DFT results

When MgAgInSi (space group #8) is calculated with r²SCAN, the volume of the unit cell (Z = 2) is 165.7 Å³. When WTeSe (space group P31c) is calculated with rev-vdW-DF2, the cell volume (Z = 26) is 1870 Å³. When LiTi2C (space group #8) is calculated with GAM, the cell volume V (Z = 2) is 118.6 Å³. We ran PET-OMAD-S (machine-learned potential) on AuIn2Sn2 (space group #42) (remark: doubtful) and found that its volume of the unit cell is 475.8 Å³ and its number of atoms in the cell is 20. When W3Mo5 (space group #5) is calculated with GGA-PBEsol, the unit cell volume is 247.4 Å³ and the number of formula units Z is 2. We ran LDA on CuSe2 (space group Pa-3) and found that its cell volume is 218.4 Å³, its number of atoms in the cell is 12 and its volume per atom is 18.20 Å³. When AlAg (space group #123) is calculated with MACE-MPA-0 (machine-learned potential), the cell volume V (2 atoms) is 33.53 Å³. We ran r²SCAN on In5B2PSb6 (space group #160) and found that its conventional cell volume (hexagonal axes) is 1211 Å³ and its number of formula units Z is 3. When Ga2Al2PSb2As (space group #5) is calculated with LDA, the cell volume is 388.6 Å³ and the number of formula units Z is 2. When NbPtSe4 (space group #10) is calculated with GFN1-xTB (tight binding), the unit-cell volume is 109.4 Å³ and the number of atoms in the cell is 6. We ran r²SCAN on VNiP (space group Pnma) and found that its volume of the conventional unit cell (Z = 4) is 137.5 Å³. We ran r²SCAN on Ca2MnGa3 (space group #63) and found that its unit cell volume is 483.4 Å³, its number of formula units Z is 4 and its volume per atom is 20.14 Å³. When Ti3MoSi2Ge2 (space group Pmm2) is calculated with r²SCAN, the cell volume V is 122.8 Å³, the number of atoms in the cell is 8 and the volume per atom is 15.35 Å³. We ran r²SCAN on SrAs3 (space group #12) and found that its volume of the unit cell (16 atoms) is 407.8 Å³. We ran MACE-MPA-0 (machine-learned potential) on Na2BaSnBr6 (space group #146) and found that its cell volume V (hexagonal axes, Z = 3) is 1072 Å³. When LiBaAlF6 (space group #149) is calculated with GGA-PBEsol, the volume of the unit cell (9 atoms) is 124.8 Å³. We ran MACE-MPA-0 (machine-learned potential) on Cd2ScPd2 (space group #12) (remark: doubtful) and found that its volume of the unit cell (Z = 2) is 184.8 Å³. We ran rev-vdW-DF2 on H4Hg2P2BrCl (space group #25) and found that its unit-cell volume is 204.5 Å³ and its number of atoms in the cell is 10. We ran GGA-PBE on Tm4Pr2Co2Sn (space group Immm) and found that its unit cell volume (Z = 4) is 915.1 Å³. We ran r²SCAN on ilmenite CdSnO3 (space group #148) and found that its unit-cell volume (hexagonal axes) is 393.3 Å³ and its number of formula units Z is 6. We ran r²SCAN on CoAl5 (space group I4/mcm) and found that its unit cell volume (24 atoms) is 367.0 Å³. When Sc3Ni2 (space group #127) is calculated with r²SCAN, the cell volume V is 177.6 Å³, the number of atoms in the cell is 10 and the volume per atom is 17.76 Å³. When Lu2SbO2 (space group #139) is calculated with r²SCAN, the unit cell volume (Z = 2) is 184.2 Å³. When ScSbSe2Te (space group #8) is calculated with rVV10, the cell volume is 852.7 Å³ and the number of atoms in the cell is 30.